| formula | space group | theory | result |
|---|---|---|---|
| C6H6Li2O6 | No. 12 | r2SCAN+rVV10 | elastic stiffness C11 78.4 GPa; elastic stiffness C12 19.0 GPa; elastic stiffness C13 43.5 GPa; elastic stiffness C22 45.1 GPa; elastic stiffness C23 11.9 GPa; elastic stiffness C33 129 GPa |
| BaMnC | No. 129 | r2SCAN+rVV10 | elastic stiffness C11 155 GPa; elastic stiffness C12 54.3 GPa; elastic stiffness C13 16.0 GPa; elastic stiffness C33 79.3 GPa; elastic stiffness C44 1.9 GPa; elastic stiffness C66 79.3 GPa |
| WSb2S | No. 12 | r2SCAN meta-GGA | elastic stiffness C11 82.4 GPa; elastic stiffness C12 13.4 GPa; elastic stiffness C13 17.2 GPa; elastic stiffness C22 158 GPa; elastic stiffness C23 43.3 GPa; elastic stiffness C33 146 GPa |
| Mo6SbS8 | No. 148 | r2SCAN meta-GGA | elastic stiffness C15 6.6 GPa |
| BaCaLa2Co | No. 123 | r2SCAN meta-GGA | elastic stiffness C11 31.8 GPa; elastic stiffness C12 7.6 GPa; elastic stiffness C13 17.1 GPa; elastic stiffness C33 47.9 GPa; elastic stiffness C44 14.0 GPa; elastic stiffness C66 19.4 GPa |
| Mn4CuAl5 | P4/mmm | r2SCAN meta-GGA | elastic stiffness C11 217 GPa; elastic stiffness C12 33.8 GPa; elastic stiffness C13 79.2 GPa; elastic stiffness C33 126 GPa; elastic stiffness C44 119 GPa; elastic stiffness C66 90.6 GPa |
| KAuCl4 | P21/c | r2SCAN+rVV10 | elastic stiffness C11 21.4 GPa; elastic stiffness C12 13.6 GPa; elastic stiffness C13 9.4 GPa; elastic stiffness C22 26.1 GPa; elastic stiffness C23 9.1 GPa; elastic stiffness C33 34.2 GPa |
| C8H7Cl2N3S | No. 2 | r2SCAN+rVV10 | elastic stiffness C24 -0.2 GPa; elastic stiffness C25 -3.5 GPa; elastic stiffness C26 -1.3 GPa; elastic stiffness C34 1.2 GPa; elastic stiffness C35 -6.4 GPa; elastic stiffness C36 0.2 GPa |
| Nd2W2O7(TeO3)2 | No. 2 | r2SCAN meta-GGA | elastic stiffness C44 45.6 GPa; elastic stiffness C55 45.2 GPa; elastic stiffness C66 48.9 GPa; elastic stiffness C14 -10.6 GPa; elastic stiffness C15 5.9 GPa; elastic stiffness C16 -19.8 GPa |
| ordered Hg0.75Cd0.25Se | No. 121 | r2SCAN+rVV10 | elastic stiffness C11 58.9 GPa; elastic stiffness C12 44.8 GPa; elastic stiffness C13 47.9 GPa; elastic stiffness C33 62.4 GPa; elastic stiffness C44 19.8 GPa; elastic stiffness C66 20.1 GPa |